DFT results

Task: estimate the r2SCAN+rVV10 result for monoclinic Pt₃Ta₄S₁₆ (C2/m, no. 12).
Answer: E_exf 22.4 meV/Å², layer exfoliation energy (ΔE_exf) 74 meV per atom, monolayer density of states at the Fermi level 0.13 per eV per atom, band overlap energy of an isolated layer 0.14 eV and work function W of the 2D sheet 5.66 eV

Task: estimate the r2SCAN+rVV10 result for orthorhombic C (Fmmm, no. 69).
Answer: E_exf 21.8 meV/Å², layer exfoliation energy (ΔE_exf) 57 meV per atom, exfoliation energy E_exf referenced to a more stable stacking sequence 22.4 meV/Å², work function W of the 2D sheet 4.26 eV and vertical distance between the top and bottom atoms of a layer 0 Å

Q: What does r2SCAN+rVV10 give for monoclinic VMn₂S₆ (C2/m, no. 12)?
A: The E_exf is 20.4 meV/Å², the layer exfoliation energy (ΔE_exf) is 63 meV per atom, the exfoliation energy E_exf referenced to a more stable stacking sequence is 21.1 meV/Å², the monolayer density of states at the Fermi level is 0.43 per eV per atom and the work function W of the 2D sheet is 6.01 eV.

Task: estimate the r2SCAN+U+rVV10 result for triclinic Co₅NiMgO₁₂ (P1, no. 1).
Answer: E_exf 25.5 meV/Å², layer exfoliation energy (ΔE_exf) 27 meV per atom, monolayer IP 8.65 eV, electron affinity of an isolated layer 7.15 eV and vertical distance between the top and bottom atoms of a layer 6.74 Å